We ran r²SCAN+U on Mn3F8 (C2/m) and found that its calculated energy band gap is 1.05 eV.